{"compound": "gadolinium aluminate (GdAlO₃)", "space_group": "No. 74", "method": "DFT-r2SCAN", "calculated density [g/cc]": 7.49, "expt.": "GdAlO3 (perovskite, Pnma): density = 7.44 g/cm³ (from unit-cell volume)"}
{"compound": "AlNb(P₂O₇)₂", "space_group": "No. 4", "method": "DFT-r2SCAN", "calculated density [g/cc]": 2.92, "energy relative to competing phases [meV atom⁻¹]": 29, "E_coh per atom [eV per atom]": 5.75}
{"compound": "GaGeSb", "space_group": "No. 164", "method": "r²SCAN+rVV10", "calculated density [g/cc]": 5.49, "energy relative to competing phases [meV atom⁻¹]": 83, "E_coh per atom [eV per atom]": 3.35, "D(EF) [per eV per atom]": 0.05}
{"compound": "ScInS₃", "space_group": "No. 36", "method": "DFT-r2SCAN", "calculated density [g/cc]": 3.53, "energy relative to competing phases [meV atom⁻¹]": 45, "E_coh per atom [eV per atom]": 4.48}